Computed values

| formula | functional | remark | result |
|---|---|---|---|
| Rh(001) on HfO2(001) (baddeleyite structure) | r2SCAN+rVV10 | this method failed a lab check: a work of adhesion's change between two substrates | separation work 1.75 J/m^2; metal–substrate work of adhesion Wa (not exceeding 2σ_metal) 1.75 J/m^2; equilibrium wetting angle θeq 116 ° |
| cubic LaPd3(100) on a NaCl-type GdSb(100) substrate | r2SCAN+rVV10 | - | ideal work of separation (W_sep) 2.23 J/m^2; d_min (film–substrate) 2.58 Å; junction contact potential 0.66 eV |
| orthorhombic ThS2(011) on a rhombohedral LaSb5O12(10-14) substrate | r2SCAN+rVV10 | - | ideal work of separation (W_sep) 1.52 J/m^2; d_min (film–substrate) 2.15 Å; interface dipole potential 0.963 eV |
| Pt(111) on top of PbF2(111) | r2SCAN+rVV10 | this method failed a lab check: a work of adhesion's change between two substrates | separation work 0.82 J/m^2; metal–substrate work of adhesion Wa (not exceeding 2σ_metal) 0.82 J/m^2; equilibrium wetting angle θeq 128 ° |
| hexagonal Ti(10-10) on an anti-K2NiF4-type Ca4Bi2O(001) substrate | r2SCAN+rVV10 | this method failed a lab check: work of separation | ideal work of separation (W_sep) 1.78 J/m^2 |
| cubic NdB6(111) on an α-Al(111) substrate, coincidence cell 3 | r2SCAN+rVV10 | - | ideal work of separation (W_sep) 1.95 J/m^2; d_min (film–substrate) 2.30 Å; junction contact potential 0.177 eV |
| cubic PbTe(100) on a cubic BaTe(100) substrate | r2SCAN+rVV10 | - | ideal work of separation (W_sep) 0.424 J/m^2; d_min (film–substrate) 3.25 Å; interface dipole potential 0.661 eV |
| Pna21 BeSiN2(010) on P212121 Ag2SiO3(010) | r2SCAN+rVV10 | - | ideal work of separation (W_sep) 1.62 J/m^2; d_min (film–substrate) 1.66 Å; interface dipole potential -0.02 eV |
| Ba(110) on top of W-terminated WC(0001) | r2SCAN+rVV10 | - | separation work 1.94 J/m^2; metal–substrate work of adhesion Wa (not exceeding 2σ_metal) 0.80 J/m^2; equilibrium wetting angle θeq 0 °; interfacial separation 3.06 Å |
| P63/mmc Tm(0001) on P4/mmm Sr2Nb5O9(001) | r2SCAN+rVV10 | - | ideal work of separation (W_sep) 2.48 J/m^2; d_min (film–substrate) 2.28 Å; junction contact potential 0.64 eV |
| Fm-3m Li3Sb(110) on I-42d CuGaSe2(110) | r2SCAN+rVV10 | - | ideal work of separation (W_sep) 0.732 J/m^2; d_min (film–substrate) 2.51 Å; interface dipole potential -0.553 eV |
| monoclinic Bi2Se3O10(110) on a monoclinic PrCuS2(110) substrate | r2SCAN+rVV10 | - | ideal work of separation (W_sep) 0.58 J/m^2; d_min (film–substrate) 2.40 Å; interface dipole potential -0.39 eV |
| tetragonal NbAs(101) on an orthorhombic MoP2(010) substrate, coincidence cell 2 | r2SCAN+rVV10 | - | ideal work of separation (W_sep) 1.96 J/m^2; d_min (film–substrate) 2.20 Å; junction contact potential -0.453 eV |
| AlB2-type ThNi2(10-11) on a cubic MgS(100) substrate | r2SCAN+rVV10 | this method failed a lab check: work of separation | ideal work of separation (W_sep) 1.02 J/m^2 |
| rhombohedral perovskite LaCuO3(10-14) on a pyrochlore-type La2Zr2O7(110) substrate | r2SCAN+rVV10 | this method failed a lab check: work of separation | ideal work of separation (W_sep) 0.86 J/m^2 |
| I4/mcm Ta2Ni(211) on R-3 Pd20Te7(11-20) | r2SCAN+rVV10 | - | ideal work of separation (W_sep) 4.45 J/m^2; d_min (film–substrate) 2.46 Å; junction contact potential -0.56 eV |
| cubic PtP2(100) on a tetragonal SrS2(112) substrate | r2SCAN+rVV10 | - | ideal work of separation (W_sep) 0.917 J/m^2; d_min (film–substrate) 2.24 Å; interface dipole potential 2.03 eV |
| I41/amd Sn(100) on F-43m GaN(110) | r2SCAN+rVV10 | this method failed a lab check: work of separation | ideal work of separation (W_sep) 1.16 J/m^2 |
| Pnnm NiSb2(110) on I41/amd Mo2N(100) | r2SCAN+rVV10 | - | ideal work of separation (W_sep) 2.31 J/m^2; d_min (film–substrate) 1.97 Å; junction contact potential 0.665 eV |
| rutile-type RuO2(100) on a Cu3Au-type NbIr3(110) substrate | r2SCAN+rVV10 | - | ideal work of separation (W_sep) 3.30 J/m^2; d_min (film–substrate) 1.94 Å; junction contact potential 1.84 eV |
| Fm-3m Pb(100) on P4/nmm PrOI(001), fit 2 | r2SCAN+rVV10 | this method failed a lab check: work of separation | ideal work of separation (W_sep) 0.222 J/m^2 |
| orthorhombic perovskite KNbO3(010) on an orthorhombic YFeO3(001) substrate | r2SCAN+rVV10 | - | ideal work of separation (W_sep) 2.39 J/m^2; d_min (film–substrate) 2.02 Å; interface dipole potential 0.28 eV |
| tetragonal SnO(001) on a monoclinic Bi2In4S9(001) substrate | r2SCAN+rVV10 | - | ideal work of separation (W_sep) 0.411 J/m^2; d_min (film–substrate) 3.03 Å; interface dipole potential -0.952 eV |
| Pt(111) on HfGeO4(112) (scheelite structure) | r2SCAN+rVV10 | this method failed a lab check: a work of adhesion's change between two substrates | separation work 1.50 J/m^2; metal–substrate work of adhesion Wa (not exceeding 2σ_metal) 1.50 J/m^2; equilibrium wetting angle θeq 107 ° |
| cubic AlAs(110) on a cubic GaP(110) substrate | r2SCAN+rVV10 | - | ideal work of adhesion 2.06 J/m^2; closest approach of atoms across the junction 2.36 Å; interface dipole energy -0.15 eV |
| cubic PbSe(100) on a cubic NaF(100) substrate | r2SCAN+rVV10 | - | ideal work of separation (W_sep) 0.306 J/m^2; d_min (film–substrate) 2.98 Å; interface dipole potential 0.715 eV |
| orthorhombic Cu3Ge(100) on a face-centered cubic Pb(111) substrate | r2SCAN+rVV10 | - | ideal work of separation (W_sep) 1.40 J/m^2; d_min (film–substrate) 2.67 Å; junction contact potential 1.25 eV |
| cubic BAs(110) on a NaCl-type HoN(100) substrate, coincidence cell 2 | r2SCAN+rVV10 | - | ideal work of separation (W_sep) 0.557 J/m^2; d_min (film–substrate) 3.10 Å; interface dipole potential 0.844 eV |
| face-centered cubic Au(111) on a hexagonal Si3N4(10-10) substrate | r2SCAN+rVV10 | this method failed a lab check: work of separation | ideal work of separation (W_sep) 1.66 J/m^2 |
| cubic Rb3AuO(110) on a cubic AlP(110) substrate | r2SCAN+rVV10 | - | ideal work of separation (W_sep) 0.420 J/m^2; d_min (film–substrate) 3.52 Å |
| trigonal SiTe2(0001) on a cubic AlAs(110) substrate | r2SCAN+rVV10 | this method failed a lab check: work of separation | ideal work of separation (W_sep) 0.33 J/m^2 |
| orthorhombic Zr3AlN(001) on a fcc Cu(111) substrate | r2SCAN+rVV10 | - | ideal work of separation (W_sep) 3.19 J/m^2; d_min (film–substrate) 2.39 Å; junction contact potential -0.995 eV |